compound	space group	case	functional	remark	result
Co2 Fe4 Si1 Sn1	No. 115	-	DFT (r2SCAN)	-	atomic volume 12 Å3/atom
K3 Np2 Pu1 Se6	No. 12	-	r2SCAN+rVV10	-	electron band mass 11.00 m0
Br2 Rb5 Te2	No. 64	-	r2SCAN+rVV10	-	distance between nearest tellurium atoms 3.40 Å; shortest Rb–Br bond length 3.47 Å
CsSrTiI6	P1	-	r2SCAN+U+rVV10 shifted to the HSE06 gap	-	long-wavelength limit of the optical refractive index n∞ 2.04; clamped-ion dielectric permittivity ε(∞) 4.16; refractive index at a wavelength of 589 nm 2.16; zero-frequency electronic birefringence Δn(0) 0.057; Δn(589 nm) 0.078; energy at which direct absorption first reaches 1 per micrometre 2.55 eV
Ba3 Pt4 Zn7	No. 12	-	DFT (r2SCAN)	-	Ba 5d partial density of states at the Fermi level per eV per Ba atom 0.59; Pt 5d partial density of states at the Fermi level per eV per Pt atom 0.18; Zn 3d partial density of states at the Fermi level per eV per Zn atom 0.007
LuFClI	R3m	on the lattice of LaFClI	HSE06+D3(BJ)	-	calculated bandgap energy 4.4 eV
Cl6 Pu1 Rb2	No. 36	-	r2SCAN+U	-	average Bader volume of Rb 29.9 Å^3; average Bader volume of Pu 17.8 Å^3; average Bader volume of Cl 33.8 Å^3
Ge1 Mg1 Sr1	No. 62	point defect La_Sr, growth conditions giving the lowest defect formation energy	r2SCAN with HSE06 band edges	further charges may be stable	defect formation energy at the valence band maximum (q = +1) -0.09 eV; defect formation energy at the valence band maximum (q = 0) 0.30 eV